formula; symmetry; theory; modulus of elasticity in shear [GPa]; elastic modulus [GPa]; Poisson's coefficient ν; ρ [g/cm³]; bulk modulus [GPa]; universal elastic anisotropy (A_U)
TiCrGe; Pnma, #62; DFT (r2SCAN); 79.8; 195; 0.22; 6.29; 114; 0.67